Computed values

At the MACE-MPA-0 (machine-learned potential) level, tetragonal PdAgZnAl in P4_2/mmc shows an energy relative to the ordered F-43m structure of 1.581 meV atom⁻¹. According to DFT-r2SCAN, MgScRhPt in P4/nmm (remark: doubtful) has an energy relative to the ordered F-43m structure of -11.88 meV atom⁻¹. At the DFT-r2SCAN level, cubic LiNbCoAl in P-43m (remark: doubtful: a missing or small moment may come from starting with too little spin, or none) shows an energy relative to the ordered F-43m structure of 197.1 meV atom⁻¹.